According to r²SCAN, Ti₂Pd₉Zn (space group #123) has an elastic modulus c11 of 238 GPa, an elastic modulus c12 of 154 GPa, an elastic modulus c13 of 159 GPa, an elastic modulus c33 of 229 GPa, an elastic modulus c44 of 102 GPa and an elastic modulus c66 of 101 GPa. According to r²SCAN, ZrNb3C4 (space group Cmmm) has an elastic modulus c44 of 180 GPa, an elastic modulus c55 of 251 GPa and an elastic modulus c66 of 181 GPa.